With r2SCAN meta-GGA, we obtain for VPd<sub>15</sub>Bi<sub>4</sub> (P4/mmm) a d<sub>NN</sub>(Pd–Pd) of 2.74 Å, a distance between the nearest vanadium and palladium atoms of 2.74 Å and a distance between the nearest palladium and bismuth atoms of 2.87 Å.

With PBE0, we obtain for a F–Mo defect pair (F<sub>i</sub>–Mo<sub>In</sub>) in c-In<sub>2</sub>O<sub>3</sub> (remark: Mo_In–F_i(+2) is lower with its parts further apart) a (+/2+) level relative to the valence band maximum of 2.21 eV.

With PET-OMAD-S (machine-learned potential), we obtain for BaTl<sub>2</sub>Te<sub>4</sub> (P4/nbm) a single-crystal elastic constant C44 of 10.24 GPa, a Hill-averaged Poisson ratio of 0.251, a longitudinal sound velocity v<sub>l</sub> (polycrystalline) of 2.247 km/s, an aggregate shear-wave velocity V<sub>S</sub> of 1.296 km/s and a Debye temperature (elastic) of 129.0 K.

Calculations on AgCd<sub>2</sub>InS<sub>4</sub> (I-42m) with SevenNet-l3i5+D3(BJ) (machine-learned potential) yield a minimum optical phonon frequency ω<sub>min</sub> at the Γ point (imaginary modes negative) of 38.75 cm^-1.

Calculations on Zr<sub>2</sub>Nb<sub>2</sub>Pt (I4/mmm) with r2SCAN meta-GGA (remark: metallic, and in good metals electrons carry most of the heat) yield a B/G ratio of 3.08, a longitudinal speed of sound of 4.79 km/s, a shear wave velocity of 2.28 km/s, an average speed of sound of 2.57 km/s, a θ<sub>D</sub> of 286 K and a glass limit of κ<sub>lat</sub> of 0.73 W/m·K.

Calculations on Zr<sub>2</sub>CoSi<sub>2</sub> (C2/m) (-3% [100] uniaxial strain) with PET-OMat-S (machine-learned potential) yield a volume of 15.8 Å³ per atom.

With r2SCAN meta-GGA, we obtain for CsRb<sub>2</sub>TeF (P4/mmm) a minimum optical phonon frequency ω<sub>min</sub> at the Γ point (imaginary modes negative) of 39.42 cm^-1.

With r2SCAN shifted to the HSE06 gap, we obtain for Rb<sub>2</sub>NaHgF<sub>6</sub> (I4/mmm) a refractive index in the long-wavelength limit of 1.78, an optical permittivity ε<sub>opt</sub> of 3.16, a 589 nm refractive index of 1.34, an optical birefringence (λ → ∞) of 0.032, a birefringence at 589 nm of 0.315 and a photon energy hν at the 1 per micron onset of direct absorption of 1.40 eV.

With HSE06 hybrid DFT, we obtain for CsCuTe (P2<sub>1</sub>/m) a calculated energy gap of 2.55 eV.

Calculations on Na<sub>4</sub>Sc<sub>3</sub>TcO<sub>8</sub> (R-3m) with r2SCAN meta-GGA yield a size of the Tc NMR quadrupolar coupling C<sub>Q</sub> of 53.2 MHz and a highest pure quadrupole resonance frequency of technetium of 8.78 MHz.

Calculations on BaDy<sub>2</sub>CoO<sub>5</sub> (Immm) with r2SCAN+U yield an incompressibility of 145 GPa.

With r2SCAN meta-GGA, we obtain for Ti<sub>2</sub>Rh<sub>6</sub>B (111) (Fm-3m) (4.5 Å thin film) a vacuum work function of 5.03 eV.